Simulation summary

Calculations on the (001) surface of DySI in Pmmn (ending in I over Dy) with r2SCAN+rVV10 (remark: 4f levels left out) yield a cleavage energy per unit area of 12.4 meV/Å² and a half the trace of the surface stress tensor (tensile positive) of 0.1 N/m.